## ScCo2In (Fm-3m)
r2SCAN results
total spin moment: 0.00 μB per formula unit

## Cs2PuBrCl5 (Cm, No. 8)
HSE06 results
remark: another spin order may be lower
total spin moment: 4.00 μB per formula unit

## Be4Te3Se (P-4m2, No. 115)
r2SCAN results
magnetic moment: 0.00 μB per formula unit

## rhombohedral chromium tribromide
vdW-DF-C09 results
total magnetic moment: 3.0 μB/formula unit

## Pt3Se2 (P-1, No. 2)
r2SCAN+rVV10 results
total magnetic moment: 0.00 μB/formula unit

## Bi2FeO2F4 (P21/c, No. 14)
r2SCAN+U results
net magnetic moment: 0.00 μB/formula unit

## Th2OsI2 (R-3m, No. 166)
r2SCAN+rVV10 results
total spin moment: 0.00 μB/formula unit

## MoTc2Si2 (I4mm)
PBEsol results
total spin moment per formula unit: 0.00 μB

## TlFeSe2O8 (P321)
r2SCAN results
magnetic moment per formula unit: 5.00 μB

## Hg2CuTi-type Ti2CoSi
r2SCAN results
remark: another spin order may be lower
magnetic moment: 3.0 μB per formula unit

## ilmenite iron(II) titanate (R-3, No. 148)
PBE results
total magnetic moment per formula unit: 4.0 μB

## FePd (iron palladium) (R-3m, No. 166)
PBEsol results
magnetic moment: 3.19 μB per formula unit